Computed values

r2SCAN run on MgSeF6 [P2_1/c] finished: unit cell volume = 211.8 Å³, number of atoms in the cell = 16
r2SCAN run on Ca8BiSbTe4Br2 [C222] finished: unit cell volume (Z = 2) = 1028 Å³
MACE-MPA-0+D3(BJ) (machine-learned potential) run on HfZrGeTiO8 [I-4] finished: unit cell volume = 257.0 Å³, number of formula units Z = 2
r2SCAN run on Y2InN [P63/mmc] finished: unit cell volume = 169.9 Å³, number of formula units Z = 2
PBE run on InGaScAlO6 [Cm] finished: unit cell volume (Z = 2) = 244.3 Å³
r2SCAN+rVV10 run on Cs3SbAt [C2/m] finished: unit cell volume (20 atoms) = 1091 Å³
r2SCAN run on Zn6VO4(PO4)3 [P1] finished: unit cell volume (Z = 1) = 336.7 Å³
LDA+U run on HfTi3O8 [P-4m2] finished: unit cell volume (12 atoms) = 117.1 Å³
r2SCAN run on zinc blende cadmium oxide finished: unit cell volume (8 atoms) = 131.9 Å³
r2SCAN run on ScAsO3 [R3m] finished: unit cell volume (hexagonal axes) = 217.9 Å³, number of formula units Z = 3, volume per atom = 14.53 Å³
r2SCAN run on Zn3CrS4 [P-43m] finished: unit cell volume = 160.1 Å³, number of atoms in the cell = 8
PBEsol run on ordered Zr0.5Ti0.5S2 [P2_1/m] finished: unit cell volume = 219.2 Å³, number of atoms in the cell = 12, volume per atom = 18.26 Å³